DFT results

When tetragonal scheelite bismuth orthovanadate is calculated with DFT (r2SCAN), the highest polar longitudinal frequency is 887 cm-1.
We ran r2SCAN shifted to the HSE06 gap on LaSSe [P2₁/c] and found that its computed onset above band gap is 1.45 eV and its onset of direct absorption at 10 per μm is 1.82 eV.
When Pd₅V [C2/m] (double counting: fixed, bands: pbesol, kelvin: 600) is calculated with PBEsol+DMFT at 600 K with a fixed double counting, the magnetic ions' share of the states at the poorer edge of the gap by DMFT, taken as 0 if there is no gap or a wide band sets it is 0.00 %.
When Cl₈Pa₂Tl [P1̄] is calculated with r2SCAN+rVV10, the nearest neighbours (Pa–Cl) is 2.77 Å and the nearest neighbours (Tl–Cl) is 3.24 Å.
We ran r2SCAN+U on Cl₆CuNiTl₂ [I4/mmm] and found that its sizes of spin moments (with spin-orbit coupling, Cu) is 0.50 μB, its sizes of spin moments (with spin-orbit coupling, Ni) is 1.61 μB and its net spin moment (with spin-orbit coupling) is 1.00 μB per formula unit.
When Fe₂Ge₃Tm₃ [Cmcm] is calculated with DFT (r2SCAN), the shear modulus is 59 GPa.
When LaSr [P6̄m2] (fixed CaLa cell) is calculated with hybrid DFT (HSE06), the density of states within about 0.2 eV of the Fermi level is 1.275 states/eV per atom and the mean Fermi velocity is 2.700 10⁵ m/s.
We ran DFT (r2SCAN) on Cu₃Ga₅Y₂ [Ibam] and found that its mean interband ε2 from 800 to 2500 nm is 29.
We ran r2SCAN+rVV10 on As₂In₃LiS₂ [P4̄m2] and found that its formation energy is -0.72 eV/atom.
We ran DFT (r2SCAN) on CoFe₄Rh₃ [P4/mmm] and found that its states at the Fermi level is 0.78 per eV per atom.
We ran r2SCAN+rVV10 on Cs₃Er₂I₉ [P6₃/mmc] and found that its isochoric specific heat at 298 K is 0.184 J/(g K).
We ran DFT (r2SCAN) on Au₂Pd₂Sn [Imma] and found that its electrons per atom (filled shells, Sn 5p) is 2.6 and its band centre from the Fermi level (filled shells, Sn 5p) is -4.08 eV.
We ran hybrid DFT (HSE06) on CaCuLaS₃ [Pnma] and found that its computed least direct gap is 1.93 eV and its computed band gap with spin-orbit coupling is 1.93 eV.
When Sc2Hf5Zr4 [C2/m] is calculated with DFT (r2SCAN), the colour CIELAB (L*) is 78, the colour CIELAB (a*) is 2, the colour CIELAB (b*) is 7 and the colour CIELAB (C*) is 7.
We ran DFT (r2SCAN) on MgZr2Pd3 [P-3m1] and found that its colour CIELAB (L*) is 72, its colour CIELAB (a*) is 0.00, its colour CIELAB (b*) is 9 and its colour CIELAB (C*) is 9.
When NbSb₂ (201̄)/AgAlTe₂ (110) is calculated with r2SCAN+rVV10 (remark: this method failed a lab check: work of separation), the work of separation is 0.63 J/m².